Computed values

| Crystal | Space group | Method | Remark | Electronic part of the thermal conductivity at 300 K derived from the electrical resistivity via the W–F law [W m⁻¹ K⁻¹] | B/G ratio | v$_{l}$ [km s⁻¹] | Shear wave velocity [km s⁻¹] | Average speed of sound [km s⁻¹] | Debye characteristic temperature [K] | κ$_{L}$,min [W m⁻¹ K⁻¹] |
|---|---|---|---|---|---|---|---|---|---|---|
| CaPtZnAl2 | I4mm | DFT-r2SCAN | metallic, and in good metals electrons carry most of the heat | 51 | 2.54 | 4.51 | 2.29 | 2.57 | 286 | 0.71 |